Q: What does optB86b-vdW give for NiAs-type IrSn (P63/mmc)?
A: The frequency of the lowest Γ-point optical mode (negative values denote imaginary frequencies) is 100.5 1/cm.

Task: estimate the EAM (force field) result for TiCuAl intermetallic (Imma, no. 74).
Answer: frequency of the lowest Γ-point optical mode (negative values denote imaginary frequencies) -35.86 1/cm

Q: What does DFT (r2SCAN) give for Ag$_{10}$PtAu intermetallic (Fmmm, no. 69) (+1.5% biaxial strain parallel to (100))?
A: The frequency of the lowest Γ-point optical mode (negative values denote imaginary frequencies) is 39.84 1/cm.

Task: estimate the DFT (PBEsol) result for Be$_2$Hg$_2$ZnS$_5$ (beryllium mercury zinc sulfide) (I$\bar{4}$m2, no. 119) (-3.6% strain along [110], no Poisson relaxation).
Answer: frequency of the lowest Γ-point optical mode (negative values denote imaginary frequencies) 19.23 1/cm

Q: What does PET-OMat-S (machine-learned potential) give for Mg2Y3Au3Zn (Amm2)?
A: The frequency of the lowest Γ-point optical mode (negative values denote imaginary frequencies) is 60.83 1/cm.

Task: estimate the DFT (PBEsol) result for Ni$_5$Sn intermetallic (Cmmm, no. 65).
Answer: frequency of the lowest Γ-point optical mode (negative values denote imaginary frequencies) 138.9 1/cm

Q: What does hybrid DFT (HSE06) give for Sr2FeO2F2 (I4/mmm) (-2.4% uniaxial strain along [110])?
A: The frequency of the lowest Γ-point optical mode (negative values denote imaginary frequencies) is 118.6 1/cm.

Q: What does hybrid DFT (HSE06) give for Pt$_5$ZnSe (platinum zinc selenide) (P4/mmm, no. 123)?
A: The frequency of the lowest Γ-point optical mode (negative values denote imaginary frequencies) is 67.32 1/cm.

Task: estimate the hybrid DFT (HSE06) result for LiAlSnS4 (I-4).
Answer: frequency of the lowest Γ-point optical mode (negative values denote imaginary frequencies) 107.1 1/cm

Q: What does DFT (r2SCAN) give for LiMoOsAl intermetallic (F$\bar{4}$3m, no. 216) (-1.2% biaxial strain parallel to (001))?
A: The frequency of the lowest Γ-point optical mode (negative values denote imaginary frequencies) is 185.6 1/cm.

Task: estimate the DFT (PBEsol) result for ScTiZr6Cu4 (I4mm) (+1.2% biaxial strain in the (001) plane).
Answer: frequency of the lowest Γ-point optical mode (negative values denote imaginary frequencies) 72.18 1/cm

Q: What does DFT (PBEsol) give for V2In (I4/mmm) (-3% biaxial strain in the (001) plane)?
A: The frequency of the lowest Γ-point optical mode (negative values denote imaginary frequencies) is 165.6 1/cm.